AuP (No. 74)
functional: r2SCAN
remark: without LO-TO splitting
top zone-centre optical mode: 518 cm⁻¹

SrLaMnNbO6 (Pc)
functional: r2SCAN+U
remark: without LO-TO splitting
top zone-centre optical mode: 731 cm⁻¹

ZnCd2Al3Bi3Se3 (Cm)
functional: PBEsol
remark: without LO-TO splitting
top zone-centre optical mode: 332 cm⁻¹

schafarzikite-type MgSb₂O₄
functional: r2SCAN
remark: without LO-TO splitting
top zone-centre optical mode: 751 cm⁻¹

MgAlCrO4 (Imma)
functional: r2SCAN+U
remark: without LO-TO splitting
top zone-centre optical mode: 721 cm⁻¹

Y5SeP4 (R-3m)
functional: PET-MAD-S 1.6 (machine-learned potential)
remark: without LO-TO splitting
top zone-centre optical mode: 295 cm⁻¹

K₂Pu₂O₇ (No. 15)
functional: r2SCAN
remark: without LO-TO splitting
top zone-centre optical mode: 775 cm⁻¹

FrAlS₂ (No. 15)
functional: r2SCAN
remark: without LO-TO splitting
top zone-centre optical mode: 523 cm⁻¹

CaIn₂Se₄ (No. 97)
functional: PBEsol
remark: without LO-TO splitting
top zone-centre optical mode: 243 cm⁻¹

HfTi2Si3 (C2/c)
functional: PBEsol
remark: without LO-TO splitting
top zone-centre optical mode: 469 cm⁻¹

Ba₄InTaO₈ (No. 65)
functional: r2SCAN
remark: without LO-TO splitting
top zone-centre optical mode: 790 cm⁻¹

ScCoIr₂B₂ (No. 66), +2% biaxial strain in the (010) plane
functional: PET-OMat-S (machine-learned potential)
remark: without LO-TO splitting
top zone-centre optical mode: 769 cm⁻¹